First-principles data

AuCu2Al in Pmmm, on the lattice of AuCu2Zn by r²SCAN -> mean nearest-neighbor separation 2.591 Å, average distance from the Al site to its 12 nearest neighbors 2.644 Å
Li5SbO5 in C2/m by r²SCAN -> conduction-band effective mass 0.56 mₑ
tetragonal Sn4Zn3AuSr2 in P-4m2 by r²SCAN -> Sr 4d partial density of states at the Fermi level per eV per Sr atom 0.24, Au 5d partial density of states at the Fermi level per eV per Au atom 0.11, Zn 3d partial density of states at the Fermi level per eV per Zn atom 0.009, Sn 5s partial density of states at the Fermi level per eV per Sn atom 0.031, Sn 5p partial density of states at the Fermi level per eV per Sn atom 0.41
monoclinic Cd3ZnMg2Se3Te3 in Cm by PBEsol -> lowest Γ-point phonon frequency excluding acoustic modes (imaginary reported as negative) 37.02 cm⁻¹
LaYCrN4 in P21/m, holes by r²SCAN+SOC -> peak thermoelectric power factor per relaxation time at 300 K 9.2 ×10¹⁰ W/(m K² s), peak thermoelectric power factor per relaxation time at 600 K 17 ×10¹⁰ W/(m K² s), peak thermoelectric power factor per relaxation time at 900 K 21 ×10¹⁰ W/(m K² s)
hexagonal Ti5Si3C (21-32) surface in P63/mcm by PBEsol -> work function φ 3.71 eV
tetragonal K3SeO4F in I4/mcm by r²SCAN -> low-frequency dielectric constant 7.3
trigonal Ca6SbP5 in P31m by B3PW91 -> calculated energy gap 1.32 eV
Co4ZnGa11 in P2/m by r²SCAN -> unscreened plasma energy of the conduction electrons 2.22 eV, lowest unscreened intraband plasma energy over electric-field directions 1.73 eV, lowest bulk plasmon energy 14.86 eV, absorptance averaged over the solar spectrum in the opaque limit 51 %, T_vis of a 10 nm film 20 %, hyperbolic spectral bandwidth Δ(ħω) 0.00 eV
monoclinic Ga7BN8 in Cm, N 1s XPS peak by HSE06 -> EB referred to the valence-band maximum (VBM) 394.79 eV
tetragonal Ba2PoTe in P4/mmm by HSE06 -> calculated energy gap 2.16 eV
tetragonal GaAu2BaGe in I-4m2 by HSE06 -> DOS within ~0.2 eV of EF 0.382 states/eV per atom
monoclinic C6H20I4N2O2Pb in P21/c by HSE06 -> calculated energy gap 2.55 eV
tetragonal CuRh14Mg in P4/mmm by r²SCAN -> mean atomic volume 13.7 Å^3/atom
tetragonal ordered BeSe0.5S0.5 in P-4m2, at 600 K by r²SCAN -> median phonon mean free path for heat conduction 74 nm, median group speed of heat-conducting phonon modes 3.6 km/s, median lifetime of heat-carrying phonons 18 ps
olivine Fe2GeS4 (121) surface by r²SCAN -> γ_surf 0.43 J/m2
monoclinic Al2Au6Ge in C2/m by r²SCAN -> average interband ε₂ between 800 and 2500 nm 56
trigonal OsNiAcO6 in P312 by r²SCAN+U -> Vzz(Ni) 0.81 ×10²¹ V/m², Ni-site field-gradient asymmetry parameter 0.00, Ni quadrupolar coupling constant CQ (absolute value) 3.16 MHz, highest-frequency Ni NQR line 1.58 MHz, Ac-site field-gradient asymmetry parameter 0.00
orthorhombic GaAu2Sc in Amm2 by r²SCAN -> net magnetic moment μ 0.00 Bohr magnetons per atom
monoclinic FeNa2Cl2F4 in C2/m by r²SCAN+U -> dNN(Fe–F) 1.91 Å, dNN(Na–F) 2.26 Å, dNN(Fe–Cl) 2.52 Å
Pt4Ag in C2/m, (001) surface, 12.0 Å film by EAM (force field) -> γ_surf 2.85 J/m2
monoclinic InPd8P2 in C2/m by r²SCAN -> 46 component of the elastic stiffness tensor in Voigt notation -7.3 GPa
2H-AlAgO2, Ti atom occupying an Al lattice site by r²SCAN with HSE06 band edges (remark: further charges may be stable) -> number of unpaired electrons in the +1 charge state 0.00, number of unpaired electrons in the 0 charge state 1
orthorhombic Sn2InPd2RhLa3 in Amm2 by r²SCAN -> average La Bader charge 1.44 e, average Rh Bader charge -1.10 e, average Pd Bader charge -1.23 e, average In Bader charge -0.15 e, average Sn Bader charge -0.29 e
TiO2(B), H interstitial by r²SCAN with HSE06 band edges (remark: further charges may be stable) -> emission linewidth at 300 K for hole capture by the 0 charge state 0.56 eV
LiRh2Si2 in P4/mbm by r²SCAN -> CIELAB lightness 73, a* -2, CIE b* -3, CIELAB chroma C* 4
Mn4Co8ZnIn3 in Pm-3m, -0.5% biaxial strain in the (110) plane by PBEsol -> mean atomic volume 12.2 Å^3/atom
orthorhombic ZnAg5Ca6 in Cmmm by r²SCAN -> CIELAB lightness 81, a* 1, CIE b* 11, CIELAB chroma C* 11
tetragonal C12H36Cl2P4W in I-42m by r²SCAN+rVV10 -> Vzz(W) 47.4 ×10²¹ V/m², W-site field-gradient asymmetry parameter 0.00, Vzz(P) -9.22 ×10²¹ V/m², P-site field-gradient asymmetry parameter 0.01, Vzz(Cl) 10.9 ×10²¹ V/m², Cl-site field-gradient asymmetry parameter 0.14
rhombohedral La3O3S in R-3, at 300 K by r²SCAN -> phonon frequency at 50% of cumulative κ_lat (grain size 100 nm) 67 cm⁻¹, phonon frequency at 90% of cumulative κ_lat (grain size 100 nm) 130 cm⁻¹
orthorhombic Ca2BiO6As in Cmc21, Mo atom occupying an As lattice site by r²SCAN with HSE06 band edges -> emission linewidth at 300 K for hole capture by the 0 charge state 0.77 eV
CsCl-type CoSi, -1.5% biaxial strain in the (001) plane by HSE06 -> lowest Γ-point phonon frequency excluding acoustic modes (imaginary reported as negative) 285.4 cm⁻¹